## CoHf2N2 (Fmmm)
PBEsol+DMFT results
electronic specific heat coefficient: 8.350 mJ/(mol K²)

## Hf2MoCo6Al3 (P4/mmm)
PBEsol+DMFT results
electronic specific heat coefficient: 50.12 mJ/(mol K²)

## Mo2VTi2 (R-3m)
PBEsol+DMFT results
electronic specific heat coefficient: 20.645 mJ/(mol K²)

## Mo4WNb (Cmmm)
PBEsol+DMFT results
electronic specific heat coefficient: 7.830 mJ/(mol K²)

## HfRh4In2Si (P4/mmm)
PBEsol+DMFT results
electronic specific heat coefficient: 8.816 mJ/(mol K²)

## Ta2TiGe2Si4 (C222)
PBEsol+DMFT results
electronic specific heat coefficient: 5.373 mJ/(mol K²)

## Sr2NbSnO6 (I4/m)
PBEsol+DMFT results
electronic specific heat coefficient: 27.14 mJ/(mol K²)

## ScFeAl2 (P4/mmm), (110) surface, 4.1 Å film
PBEsol+DMFT results
electronic specific heat coefficient: 47.72 mJ/(mol K²)